Simulation summary

1. U₂Zr (P6/mmm): PET-MAD-S 1.6 (machine-learned potential) VRH shear modulus G 26.87 GPa, polycrystalline Young's modulus (Hill) 73.88 GPa, elastic stiffness c11 151.4 GPa, elastic stiffness c12 113.7 GPa, elastic stiffness c13 50.81 GPa, elastic stiffness c33 160.1 GPa
2. double perovskite La₂O₆PtZn: r2SCAN conduction band edge slope dE_c/dT at 300 K with fixed lattice parameters -0.37 meV/K, fixed-lattice zero-point renormalisation of the conduction band edge -197 meV, fixed-lattice ΔE_CBM(300 K) -256 meV
3. zinc-blende AsGa (F4̄3m), substitutional Sn impurity at the Ga site neighboring an As-on-Ga antisite: r2SCAN binding energy of the complex (energy released on pairing) for As_{Ga}²⁺ + Sn_{Ga}¹⁺ ⇌ (As_{Ga}-Sn_{Ga})³⁺ -0.51 eV, binding energy of the complex (energy released on pairing) for As_{Ga}¹⁺ + Sn_{Ga}¹⁺ ⇌ (As_{Ga}-Sn_{Ga})²⁺ -0.27 eV, binding energy of the complex (energy released on pairing) for As_{Ga}⁰ + Sn_{Ga}¹⁺ ⇌ (As_{Ga}-Sn_{Ga})¹⁺ -0.02 eV
4. CrFe₈ (I4/mmm): r2SCAN width of the energy range where the principal components of Re ε differ in sign 0.00 eV, average interband contribution to Im(ε) in the 800–2500 nm range 40
5. Ag₂MgSr₃ (P4/mmm): HISS calculated Eg 0.00 eV
6. CNNb₂(110) surface (Cmc2₁), 8.2-Å-thick slab: MS-B86bl DOS within ~0.2 eV of EF 0.534 states/eV per atom
7. GeNbCl5F3 (P-1): HSE06 calculated Eg 2.93 eV
8. Cmcm ScGe (001) with a Fm3̄m HoAs (100) overlayer: r2SCAN+rVV10 work of separation W_sep 1.17 J/m^2, shortest interatomic distance across the interface 2.60 Å, contact potential difference (CPD) 0.277 eV